First-principles data

compound & space group & case & method & remark & result \\
\hline
monoclinic Y$_{2}$AgSn & P2$_{1}$/m & - & r2SCAN & - & occupation n_4d per Y atom 2.0; mean energy of the filled yttrium 4d states measured from the Fermi level -1.85 eV; occupation n_4d per Ag atom 9.7; mean energy of the filled silver 4d states measured from the Fermi level -5.30 eV; occupation n_5s per Sn atom 1.4; mean energy of the filled tin 5s states measured from the Fermi level -7.68 eV \\
half-Heusler ZrRuTe & - & for T = 600 K & r2SCAN & - & phonon thermal conductivity 9.0 W m⁻¹ K⁻¹; κ$_{lat}$ without phonon-isotope scattering 9.4 W m⁻¹ K⁻¹; lattice thermal conductivity at a grain size of 100 nm 6.7 W m⁻¹ K⁻¹; lattice thermal diffusivity 4.6 mm²/s; constant-volume heat capacity 1.97 MJ/(m³ K); heat-capacity-weighted anharmonic phonon linewidth as a percentage of frequency 0.76 \\
orthorhombic ordered W$_{0.5}$Mo$_{0.5}$O$_{3}$ & Amm2 & - & r2SCAN+SOC & - & S$_{a}$ (undoped, 900 K) -799 μV/K; undoped b-axis Seebeck coefficient at 900 K -238 μV/K; undoped c-axis Seebeck coefficient at 900 K -207 μV/K \\
monoclinic CdPtGeO$_{5}$ & C2/c & Pt-on-Cd antisite defect & r2SCAN with HSE06 band edges & further charges may be stable & E(0/-) - E$_{VBM}$ 1.83 eV; E$_{CBM}$ - E(0/-) 0.54 eV \\